C2H5F6N2Sb (#14), Mössbauer signal from 121Sb nuclei; r2SCAN+rVV10; Sb isomer shift δ (vs. InSb): 10.03 mm/s; quadrupole coupling eQV_zz at the Sb site: 0.39 mm/s; principal EFG component V_zz at the Sb site: -0.88 ×10²¹ V/m²; η_Q(Sb): 0.83
ullmannite-type IrSbSe, Mössbauer signal from 121Sb nuclei; r²SCAN; Sb isomer shift δ (vs. InSb): 0.33 mm/s; quadrupole coupling eQV_zz at the Sb site: -17.42 mm/s; principal EFG component V_zz at the Sb site: 39.7 ×10²¹ V/m²; η_Q(Sb): 0.00